Simulation summary

Q: What does MACE-MPA-0 (machine-learned potential) give for LaSnO (P4/nmm)?
A: The unit-cell volume (Z = 2) is 138.3 Å³ and the volume per atom is 23.06 Å³.

Q: What does PET-OMAD-S+D3(BJ) (machine-learned potential) give for Ca5As5P3 (Cm)?
A: The unit-cell volume is 580.0 Å³ and the number of atoms in the cell is 26.

Task: estimate the r²SCAN result for Al4Sb3As (P-43m).
Answer: unit-cell volume 222.2 Å³, number of formula units Z 1 and volume per atom 27.78 Å³

Q: What does GGA-PBE give for Nb2CN (P3m1)?
A: The unit-cell volume (4 atoms) is 54.79 Å³.